Computed values

Interstitial Ge in TiGeO4 in P21/c was studied in r²SCAN with HSE06 band edges (remark: further charges may be stable), where its number of unpaired electrons (q = +4) equals 0.00, its number of unpaired electrons (q = +3) equals 1 and its number of unpaired electrons (q = +2) equals 0.00.
BaInGeH in P3m1 was studied in perturbation theory (r²SCAN), where its optical dielectric constant (AMSET input) equals 15.2.
Within r²SCAN, Cr$_{2}$Ir$_{3}$Zn in P4/mmm is found to have a N(E$_{F}$) including spin-orbit coupling of 0.76 per eV per atom and a binding energy per atom relative to free atoms (SOC included) of 4.85 eV per atom.
Within r²SCAN, Nb$_{2}$Co$_{2}$In in P4/mbm (uniaxial [100] strain of -1.5%) is found to have a volume per atom of 15.1 A^3/atom.
Within r²SCAN, Ba$_{2}$Ir$_{3}$Al$_{9}$ in C2/c is found to have a plasma energy of 2.73 eV, a Fermi-surface rms average of v$_{F}$ of 3.97 ×10⁵ m/s, an electrical resistivity times electron MFP of 28.4 ×10⁻¹⁶ Ω m², a minimum plasma energy ħω_p of 1.39 eV, a maximum plasma energy ħω_p of 3.21 eV and a best-axis ρλ of 20.9 ×10⁻¹⁶ Ω m².
In$_{5}$GaTe$_{8}$ in I$\bar{4}$ was studied in MACE-MPA-0 (machine-learned potential), where its bulk elastic modulus equals 30 GPa.
Within r²SCAN+U, YCrGeO$_{5}$ in Pbam is found to have a bulk-to-shear modulus ratio of 1.96, a speed of longitudinal sound waves of 7.52 km/s, a sound velocity v$_{T}$ (shear mode) of 4.15 km/s, an average sound velocity of 4.62 km/s, a T$_{D}$ of 618 K and a minimum lattice thermal conductivity of 1.8 W/mK.
Within DD-RSH-CAM, Br on S's site in BaPd2S4 in P21/m (site 2e at 0.8 0.25 0.51) is found to have a (1+/0) CTL above the VBM of 0.76 eV, a (1+/0) CTL below the CBM of 1.29 eV, a (0/1−) CTL above the VBM of 1.45 eV and a (0/1−) CTL below the CBM of 0.60 eV.
Within r²SCAN + spin-orbit coupling, Ca$_{2}$LaNi$_{9}$ in R$\bar{3}$m is found to have a spin contribution to the magnetization of 0.16 T.
Within PBEsol, CaSiTeO6 in P312 is found to have a volume per atom of 11.8 A^3/atom.
Hf$_{2}$TiS$_{6}$ in C2/m (T = 300 K) was studied in r²SCAN+rVV10, where its κ-weighted median phonon group velocity for transport along the most conductive direction equals 2.2 km/s and its median τ of heat-carrying phonons along the κ$_{max}$ direction equals 9.4 ps.
KIBr$_{6}$ in P1 was studied in r²SCAN+rVV10, where its hole effective mass along a direction 24° from [110] equals 1.1 m₀, its hole effective mass along a direction 9° from [1$\bar{1}$0] equals 1.6 m₀ and its hole effective mass at 2 degrees from the direction perpendicular to the ab plane equals 23 m₀.